Q: What does r²SCAN+rVV10 give for ZrSeS on PtTeS?
A: The binding energy is 14.40 meV/Å², the spacing is 3.24 Å and the interface dipole is -0.067 eV.